First-principles data

Formula, Symmetry, Functional, Electronic permittivity, Refractive index, Birefringence, Reflectance below the gap, Electronic polarisability [Å³ per formula unit]
Ba3MoO6, C2/m, HSE, 4.20, 2.05, 0.019, 0.119, 20.8